Computed values

| formula | space group | method | result |
|---|---|---|---|
| BaSr2MgSi2O8 | P-3m1 | r2SCAN | vibrational entropy (50 K) 22 J/(mol K); vibrational entropy (100 K) 81 J/(mol K); vibrational entropy (200 K) 197 J/(mol K); vibrational entropy (298 K) 290 J/(mol K); vibrational entropy (600 K) 493 J/(mol K); vibrational entropy (1000 K) 659 J/(mol K) |
| magnesium scandium chromium sulfide Mg2Sc3CrS8 | R-3m | r2SCAN | vibrational entropy (50 K) 21 J/(mol K); vibrational entropy (100 K) 87 J/(mol K); vibrational entropy (200 K) 238 J/(mol K); vibrational entropy (298 K) 356 J/(mol K); vibrational entropy (600 K) 584 J/(mol K); vibrational entropy (1000 K) 759 J/(mol K) |
| chromium tantalum tungsten nitride Cr2TaWN4 | P3m1 | PBEsol+DMFT | electronic heat capacity coefficient γ 10.288 mJ/(mol K²) |
| Th2N2Te | I4/mmm | r2SCAN, quasi-harmonic to first order, at constant pressure, with the electrons' part, if any | heat capacity at constant pressure at 300 K by r2SCAN 107.5 J/(mol K) |